Simulation summary

crystal & symmetry & case & functional & remark & result \\
\hline
rhombohedral Cd$_{4}$Zn$_{3}$Se$_{2}$Te$_{5}$ & R3m, no. 160 & neutral Cd vacancy (V$_{Cd}$) (next to 4 Te), 42 atoms/cell & PBEsol+D3(BJ) & doubtful & net μ$_{spin}$ per cell 0.182 Bohr magnetons; largest single-site spin moment (m$_{max}$) 0.046 Bohr magnetons \\
orthorhombic CaAu$_{2}$SiTe$_{4}$ & I222, no. 23 & - & r²SCAN+rVV10 & - & E above hull 96 meV/atom; atomization energy per atom 3.53 eV per atom; density ρ 6.60 g/cm³; ΔE$_{f}$ with SOC -0.426 eV per atom \\